Simulation summary

[DFT-r2SCAN] monoclinic La4Ir2In5 [P2/m]: bulk elastic modulus = 62 GPa
[DFT-r2SCAN] tetragonal HfNiPt2 [P4/mmm]: bulk elastic modulus = 233 GPa
[PET-OMAD-S (machine-learned potential)] trigonal Ta2WMoN4 [P3m1]: bulk elastic modulus = 341 GPa
[DFT-r2SCAN] tetragonal Fe2Pt9Zn [P4/mmm]: bulk elastic modulus = 245 GPa